Calculations on Li2AuF6 in P42/mnm with r2SCAN meta-GGA yield an energy by which FM order is favored over the best competing order of -28 meV per magnetic atom.